Computed values

compound; symmetry; functional; result
RhCuAuIn; Pmmm; r2SCAN; "imaginary part of the dielectric constant due to interband transitions at 3 eV 16; imaginary part of the dielectric constant due to interband transitions at 5 eV 7.2"
zirconium tritelluride; Cmcm; r2SCAN+rVV10; "imaginary part of the dielectric constant due to interband transitions at 3 eV 11; imaginary part of the dielectric constant due to interband transitions at 5 eV 8.0"
RhIrZnSi; F-43m; r2SCAN; "imaginary part of the dielectric constant due to interband transitions at 3 eV 14; imaginary part of the dielectric constant due to interband transitions at 5 eV 7.4"
Mn3S4; Fd-3m; r2SCAN; "imaginary part of the dielectric constant due to interband transitions at 0.5 eV 37; imaginary part of the dielectric constant due to interband transitions at 0.75 eV 12; imaginary part of the dielectric constant due to interband transitions at 1 eV 5.1; imaginary part of the dielectric constant due to interband transitions at 1.25 eV 5.5; imaginary part of the dielectric constant due to interband transitions at 1.5 eV 5.9; imaginary part of the dielectric constant due to interband transitions at 2 eV 5.1"
WRhPt; Imm2; r2SCAN; "imaginary part of the dielectric constant due to interband transitions at 0.5 eV 30; imaginary part of the dielectric constant due to interband transitions at 0.75 eV 29; imaginary part of the dielectric constant due to interband transitions at 1 eV 28; imaginary part of the dielectric constant due to interband transitions at 1.25 eV 32; imaginary part of the dielectric constant due to interband transitions at 1.5 eV 32; imaginary part of the dielectric constant due to interband transitions at 2 eV 35"
TiW2; I4/mmm; r2SCAN; "imaginary part of the dielectric constant due to interband transitions at 0.5 eV 40; imaginary part of the dielectric constant due to interband transitions at 0.75 eV 32; imaginary part of the dielectric constant due to interband transitions at 1 eV 26; imaginary part of the dielectric constant due to interband transitions at 1.25 eV 24; imaginary part of the dielectric constant due to interband transitions at 1.5 eV 29; imaginary part of the dielectric constant due to interband transitions at 2 eV 25"
Ta2Ga3; C2/m; r2SCAN; "imaginary part of the dielectric constant due to interband transitions at 3 eV 18; imaginary part of the dielectric constant due to interband transitions at 5 eV 15"
AgAu5Al2; Immm; r2SCAN; "imaginary part of the dielectric constant due to interband transitions at 0.5 eV 63; imaginary part of the dielectric constant due to interband transitions at 0.75 eV 50; imaginary part of the dielectric constant due to interband transitions at 1 eV 34; imaginary part of the dielectric constant due to interband transitions at 1.25 eV 25; imaginary part of the dielectric constant due to interband transitions at 1.5 eV 20; imaginary part of the dielectric constant due to interband transitions at 2 eV 13"